First-principles data

a dielectric-dependent hybrid+SOC gives CaZrO3/LaAl0.25Sc0.75O3 on LaAl0.25Sc0.75O3(001) a valence-band edge of CaZrO<sub>3</sub> above that of LaAl<sub>0.25</sub>Sc<sub>0.75</sub>O<sub>3</sub> of -0.535 eV, a theoretical E<sub>g</sub>(CaZrO<sub>3</sub>) of 6.180 eV and a theoretical E<sub>g</sub>(LaAl<sub>0.25</sub>Sc<sub>0.75</sub>O<sub>3</sub>) of 6.285 eV. HSE06+SOC predicts that the ZnMgS (Zn content 93.75%)/GaPSb (Sb content 6.25%) heterojunction, (110) orientation, at the in-plane lattice constant of Zn<sub>0.9375</sub>Mg<sub>0.0625</sub>S has a valence-band edge of Zn<sub>0.9375</sub>Mg<sub>0.0625</sub>S above that of GaP<sub>0.9375</sub>Sb<sub>0.0625</sub> of -1.507 eV, a theoretical E<sub>g</sub>(Zn<sub>0.9375</sub>Mg<sub>0.0625</sub>S) of 3.427 eV and a theoretical E<sub>g</sub>(GaP<sub>0.9375</sub>Sb<sub>0.0625</sub>) of 1.696 eV.